Computed values

cadmoselite (cadmium selenide) by DFT-LDA -> conventional cell volume 108.1 Å³, number of formula units Z 2, volume per atom 27.02 Å³
Be15Al4O21 (Cm) by PBE0 -> unit-cell volume (80 atoms) 588.8 Å³
copper thiochromite (I41/amd) by DFT (PBEsol) -> cell volume V 453.9 Å³, number of formula units Z 4
NaMgBi (P-62m) by r2SCAN+rVV10 -> unit cell volume (Z = 3) 244.8 Å³
Co2MnGe (Fm-3m) by r2SCAN meta-GGA -> volume of the conventional unit cell 183.8 Å³, number of formula units Z 4
CoMn2Te4 (C2/m) by r2SCAN meta-GGA -> cell volume V 330.3 Å³, number of atoms in the cell 14
AgAuIn2Se4 (I-4) by HISS -> cell volume (Z = 2) 439.8 Å³
ordered In0.5Ga0.5Sb (P3m1) by PBE+D3(BJ) -> volume of the conventional unit cell (4 atoms) 129.0 Å³
D022 MoNi3 by vdW-DF2 -> cell volume V 102.2 Å³, number of formula units Z 2, volume per atom 12.78 Å³
SnSiGe2 (Pmm2) by GFN1-xTB (tight binding) -> unit cell volume 102.2 Å³, number of formula units Z 1
ScZrSe6 (Pm) by optB86b-vdW -> volume of the unit cell (8 atoms) 189.2 Å³
Rb2BaCu2H6 (C2/m) by r2SCAN meta-GGA -> unit cell volume 413.8 Å³, number of formula units Z 2, volume per atom 18.81 Å³
TiRhPtGa (I-4m2) by r2SCAN meta-GGA -> cell volume 115.7 Å³, number of formula units Z 2
LaAu2Al (R-3m) by DFT (PBEsol) -> cell volume V (hexagonal axes, 12 atoms) 264.2 Å³
Ba6NiGe14Si9O54 (P3) by r2SCAN meta-GGA -> unit cell volume (Z = 1) 1137 Å³, volume per atom 13.53 Å³
Ga2Se2Te (I41md) by DFT (PBEsol) -> cell volume V (20 atoms) 564.0 Å³